{"formula": "Nb1 O8 Ti2 W1", "sg": "Immm, No. 71", "xc": "MACE-MPA-0 (machine-learned potential)", "unit cell volume (Z = 2) [Å³]": 279.5}